With PET-MAD-S 1.6 (machine-learned potential), we obtain for zinc-blende BP (pressure: 6 GPa) a mean lattice thermal conductivity at 300 K of 536.3 W/(m K) and a mean lattice thermal conductivity at 300 K with a single isotope of each element of 596.4 W/(m K). In experiments on BP (zincblende, F-43m) at ambient pressure, the thermal conductivity is 4.6 W/(cm K).
With r2SCAN, we obtain for MoTi₂Ge₆ (No. 21) a volume of 15.5 Å³ per atom.